Simulation summary

Compound & Space group & Theory & Result \\
\hline
orthorhombic Tl$_{2}$O$_{2}$ClBr & Pmm2 & r²SCAN+D3(BJ) & cell volume 132.6 Å³; number of atoms in the cell 6 \\
tetragonal Mg$_{6}$NiPtPd$_{4}$ & I4/mmm & r2SCAN & cell volume V (24 atoms) 367.9 Å³ \\
cubic TiO & Pm$\bar{3}$m & SevenNet-l3i5 (machine-learned potential) & cell volume V (Z = 3) 68.30 Å³ \\
orthorhombic Ag$_{2}$GeSSe$_{2}$ & Cmc2$_{1}$ & PET-OMAD-S (machine-learned potential) & unit-cell volume (Z = 4) 565.0 Å³ \\